First-principles data

- La2MgRhO6 (P21/c): r²SCAN unit cell volume 246.0 Å³, number of formula units Z 2
- ThCu4Zn (F-43m): r²SCAN unit-cell volume (24 atoms) 369.4 Å³, volume per atom 15.39 Å³
- PtIrW2 (Pmm2): revTPSS unit-cell volume (Z = 1) 59.02 Å³, volume per atom 14.75 Å³
- RbCu2VS4 (Ama2): r²SCAN unit cell volume (Z = 4) 739.2 Å³
- ordered In0.25Al0.75As (Pmm2): rev-vdW-DF2 unit cell volume (8 atoms) 196.5 Å³
- RhKTe2 (R-3m): BEEF-vdW cell volume (hexagonal axes, 12 atoms) 353.1 Å³
- LaKTe2 (R-3m): HSE06 unit-cell volume (hexagonal axes) 471.5 Å³, number of formula units Z 3
- VLiOF4 (P-1): r²SCAN unit cell volume 163.2 Å³, number of atoms in the cell 14